compound, symmetry, functional, result, observed
silicon nitride, R3c, DFT-r2SCAN, theoretical density 3.24 g/cc; energy above the convex hull of competing phases 160 meV/atom; crystal binding energy relative to isolated atoms 5.86 eV per atom, "Si3N4 (hexagonal): cohesive energy 5.93 eV per atom (atomization energy from thermochemical data at 298 K); Si3N4 (β, P63/m): density 3190 kg/m³ (theoretical pore-free density)"
AgZn5, Cmmm, DFT-r2SCAN, lattice parameter a 3.870 Å; unit cell dimension b 11.83 Å; length of lattice vector c 3.840 Å; theoretical density 8.216 g/cc; avg. NN distance r_NN 2.699 Å; minimum distance from Zn to its nearest neighbors 2.684 Å, -
Bi5SbTe8S, Cm, rev-vdW-DF2, hole effective mass (harmonic mean over directions) 0.258 m₀; Bi5SbTe9–Bi5SbS9 mixing energy (Cm endmembers as reference) 11.29 meV/atom, -
K2MnVF6, Fm-3m, r²SCAN+U shifted to the HSE06 gap, direct absorption onset at α = 10 μm⁻¹ 4.55 eV; 589 nm absorption coefficient due to k-conserving transitions 0.00 per μm; limiting efficiency of a 0.5-micrometre-thick solar cell based on the direct absorption spectrum 0.0 %, -
PbZr3O8, I-42m, DFT-r2SCAN, Pb 6s PDOS per atom integrated over occupied states 0.9; VBM-referenced center of mass of the occupied Pb 6s partial DOS -6.75 eV; Pb 6p PDOS per atom integrated over occupied states 0.9; VBM-referenced center of mass of the occupied Pb 6p partial DOS -3.47 eV; Zr 4d PDOS per atom integrated over occupied states 1.7; VBM-referenced center of mass of the occupied Zr 4d partial DOS -2.87 eV, -
MnTi2O6, P4_2/mnm, DFT-HSE06, theoretical electronic band gap 2.37 eV, -
KAg2AlF6, R-3, DFT-r2SCAN, electron effective mass in the ab plane 0.56 m₀; effective mass of electrons along the crystallographic c axis 0.60 m₀, -
Tl5AgI6, C2/m, r²SCAN+rVV10, VBM-referenced center of mass of the occupied I 5p partial DOS -1.78 eV, -